Task: estimate the PBE0 result for the V_Hf–Si_Hf pair in orthorhombic HfO2 [Pca21] (remark: the host may rearrange around Si_Hf–v_Hf(-2)).
Answer: metastable transition level above valence band (-1/-2) 2.13 eV

Task: estimate the DFT-r2SCAN result for hexagonal CdPdPr [P-62m].
Answer: field gradient Vzz (Cd) -1.71 ×10²¹ V/m² and field gradient's asymmetry (Cd) 0.59

Q: What does DFT-r2SCAN give for orthorhombic NiHf2N [Cmcm]?
A: The states at the Fermi level per eV per atom of its element (Hf 5d) is 0.65, the states at the Fermi level per eV per atom of its element (Ni 3d) is 0.36 and the states at the Fermi level per eV per atom of its element (N 2p) is 0.12.

Q: What does DFT-r2SCAN give for cubic RuFeVSi [F-43m]?
A: The electrons per atom (filled shells, V 3d) is 3.9, the band centre from the Fermi level (filled shells, V 3d) is -2.86 eV, the electrons per atom (filled shells, Fe 3d) is 6.9, the band centre from the Fermi level (filled shells, Fe 3d) is -2.35 eV, the electrons per atom (filled shells, Ru 4d) is 7.5 and the band centre from the Fermi level (filled shells, Ru 4d) is -3.58 eV.

In the lab, WC (α, P-6m2) shows a formation enthalpy of -9.67 kcal/mol (298.15 K).
Q: What does MS1 give for WC [Fm-3m]?
A: The formation energy is 0.5 eV/atom.

Q: What does DFT-r2SCAN give for tetragonal ordered LaMg0.5Zn1.5Ag2 [P-4m2]?
A: The absorption of a small sphere in water (400 to 700 nm) is 28 μm²/μm³ and the absorption of a small sphere in water (700 to 1350 nm) is 4.4 μm²/μm³.

Task: estimate the DFT-r2SCAN result for triclinic Ti3MgLa2Sr2O12 [P1].
Answer: largest longitudinal e 4.86 C/m², largest longitudinal d 25.3 pC/N, largest shear d 39.2 pC/N, size of hydrostatic d 19.2 pC/N, largest longitudinal g 27.0 mV m/N and largest thickness coupling k2 11.0 %

Task: estimate the DFT-PBEsol result for rhombohedral CuF3 [R-3c].
Answer: volume 12 Å³/atom

Task: estimate the HSE06 + SOC result for p-type carriers in orthorhombic SnCa2Te3 [Immm].
Answer: highest power factor over relaxation time (300 K) 52 ×10¹⁰ W/(m K² s), highest power factor over relaxation time (600 K) 83 ×10¹⁰ W/(m K² s) and highest power factor over relaxation time (900 K) 97 ×10¹⁰ W/(m K² s)

Q: What does DFT-r2SCAN give for orthorhombic Ir3Ta2Ti [Cmmm]?
A: The bulk modulus is 279 GPa.

Q: What does DFT-r2SCAN give for orthorhombic IrCaSr2 [Pnma]?
A: The permittivity at 633 nm (ε1) is -0.39 and the permittivity at 633 nm (ε2) is 14.

Q: What does r2SCAN + SOC give for weberite-type Ag2Te2O7 (remark: The undoped crystal's own electrons and holes change the coefficient by 10 μV/K or more up to 10²¹ per cm³ at 300 K, up to 10²¹ at 600 K and up to 10²¹ at 900 K, and the second set's often at heavier doping and lower temperature too. Those values, of which some even have their sign reversed, hang on the overlap, and on giving electrons and holes the same relaxation time. r2SCAN can close a real gap. HSE06 gives these bands a gap of 0.65 eV; The holes are so heavy that they may hop rather than move in bands, which the calculation assumes)?
A: The undoped Seebeck coefficient (a, 300 K) is -91 μV/K, the undoped Seebeck coefficient (a, 600 K) is -92 μV/K, the undoped Seebeck coefficient (a, 900 K) is -95 μV/K, the undoped Seebeck coefficient (b, 300 K) is -57 μV/K, the undoped Seebeck coefficient (b, 600 K) is -75 μV/K and the undoped Seebeck coefficient (b, 900 K) is -84 μV/K.